formula & space group & system & method & result \\
\hline
tetragonal Ba2AgGa3Al4 & P-4m2, #115 & neutral V_Al center, 1d site (0, 0, 0.5), under Al-rich conditions & r²SCAN & unrelaxed formation energy 1.10 eV; change of net moment 0.0 μB \\
tetragonal zinc germanium arsenide (ZnGeAs2) & P-4m2, #115 & neutral V_Zn center, zinc chemical potential at its upper limit & r²SCAN & unrelaxed formation energy 2.75 eV \\
tetragonal ordered Sn0.75Ge0.25 & P-4m2, #115 & neutral V_Sn center, under Sn-rich growth conditions, 1a site at x = 0, y = 0, z = 0 & r²SCAN & unrelaxed formation energy 2.69 eV \\
tetragonal ordered In0.75Al0.25Sb & I-42m, #121 & neutral V_Al center, aluminum chemical potential at its upper limit & r2SCAN+rVV10 & unrelaxed formation energy 3.20 eV \\
cubic AuIn2 & Fm-3m, #225 & neutral V_Au center, gold chemical potential at its upper limit & r²SCAN & unrelaxed formation energy 1.60 eV \\
chalcopyrite cadmium silicon phosphide & - & neutral V_Cd center, cadmium chemical potential at its upper limit & r²SCAN & unrelaxed formation energy 3.65 eV \\
tetragonal Zr4Co4Si7 & I4/mmm, #139 & neutral V_Si center, Wyckoff 8i, x = 0.41, y = 0, z = 0, silicon-rich growth & r²SCAN & unrelaxed formation energy 2.35 eV; change of net moment 0.0 μB \\
orthorhombic Ca2LaZn4Si4 & Immm, #71 & neutral V_La center, lanthanum chemical potential at its upper limit & r²SCAN & unrelaxed formation energy 4.06 eV \\